Computed values

Q: What does r²SCAN+rVV10 with HSE06 band edges give for the Mg_In defect in Ag2InAlTe4 in I-4 (in the growth that favours it most)?
A: The ΔE_f(q = 0) with the Fermi energy at the VBM is 0.83 eV and the ΔE_f(q = -1) with the Fermi energy at the VBM is 0.88 eV.

Q: What does r²SCAN with HSE06 band edges give for the Zn_Ge defect in chalcopyrite zinc germanium arsenide in I-42d (in the growth that favours it most) (remark: further charges may be stable)?
A: The ΔE_f(q = 0) with the Fermi energy at the VBM is 0.93 eV, the ΔE_f(q = -1) with the Fermi energy at the VBM is 1.00 eV and the ΔE_f(q = -2) with the Fermi energy at the VBM is 1.30 eV.

Q: What does r²SCAN with HSE06 band edges give for Li on Mg's site in MgZnSeS in P3m1 (in the growth that favours it most) (remark: further charges may be stable)?
A: The ΔE_f(q = +1) with the Fermi energy at the VBM is 0.82 eV, the ΔE_f(q = 0) with the Fermi energy at the VBM is 0.75 eV and the ΔE_f(q = -1) with the Fermi energy at the VBM is 1.61 eV.

Task: estimate the r²SCAN+rVV10 with HSE06 band edges result for the O_N defect in C10H10N2S6Zn in C2/c (in equilibrium with the phases into which the crystal would decompose).
Answer: ΔE_f(q = +1) with the Fermi energy at the VBM 0.78 eV, ΔE_f(q = 0) with the Fermi energy at the VBM 1.93 eV and ΔE_f(q = -1) with the Fermi energy at the VBM 4.35 eV

Task: estimate the r²SCAN with HSE06 band edges result for the Ce_Li defect in lithium orthothioborate (Li3BS3) in Pnma (site 8d at 0.17 0.51 0.6, in the growth that favours it most).
Answer: ΔE_f(q = +3) with the Fermi energy at the VBM -1.34 eV, ΔE_f(q = +2) with the Fermi energy at the VBM -1.49 eV, ΔE_f(q = +1) with the Fermi energy at the VBM 0.80 eV, ΔE_f(q = 0) with the Fermi energy at the VBM 3.74 eV, ΔE_f(q = -1) with the Fermi energy at the VBM 7.47 eV and ΔE_f(q = -2) with the Fermi energy at the VBM 11.78 eV

Q: What does r²SCAN+rVV10 with HSE06 band edges give for the F_S defect in Ba2TiS4 in P21/m (site 4f at -0.01 0.01 0.72, in the growth that favours it most) (remark: further charges may be stable)?
A: The ΔE_f(q = +1) with the Fermi energy at the VBM is -0.76 eV and the ΔE_f(q = 0) with the Fermi energy at the VBM is 1.49 eV.

Q: What does r²SCAN+rVV10 with HSE06 band edges give for the Li_Hg defect in ordered Hg0.25Cd0.75Te in P-4m2 (in the growth that favours it most)?
A: The ΔE_f(q = +1) with the Fermi energy at the VBM is 0.92 eV, the ΔE_f(q = 0) with the Fermi energy at the VBM is 0.72 eV and the ΔE_f(q = -1) with the Fermi energy at the VBM is 0.75 eV.

Task: estimate the r²SCAN+rVV10 with HSE06 band edges result for Nb on Mo's site in WMoS4 in P-6m2 (in the growth that favours it most).
Answer: ΔE_f(q = 0) with the Fermi energy at the VBM 0.30 eV and ΔE_f(q = -1) with the Fermi energy at the VBM 0.39 eV

Q: What does r²SCAN with HSE06 band edges give for the H_i defect in strontium stannate (SrSnO3) in Cmcm (in the growth that favours it most)?
A: The ΔE_f(q = +1) with the Fermi energy at the VBM is -2.25 eV and the ΔE_f(q = 0) with the Fermi energy at the VBM is 1.85 eV.

Q: What does r²SCAN with HSE06 band edges give for the H_i defect in barium dititanate (BaTi2O5) in Pnma (in the growth that favours it most)?
A: The ΔE_f(q = +1) with the Fermi energy at the VBM is -2.15 eV, the ΔE_f(q = 0) with the Fermi energy at the VBM is 1.62 eV and the ΔE_f(q = -1) with the Fermi energy at the VBM is 5.95 eV.

Task: estimate the r²SCAN+rVV10 with HSE06 band edges result for the Ta_W defect in 2H-tungsten disulfide (in the growth that favours it most).
Answer: ΔE_f(q = 0) with the Fermi energy at the VBM 0.20 eV and ΔE_f(q = -1) with the Fermi energy at the VBM 0.30 eV

Task: estimate the r²SCAN+rVV10 with HSE06 band edges result for the Li_Zn defect in kesterite-type Cu2ZnGeTe4 (in the growth that favours it most).
Answer: ΔE_f(q = 0) with the Fermi energy at the VBM 0.47 eV and ΔE_f(q = -1) with the Fermi energy at the VBM 0.49 eV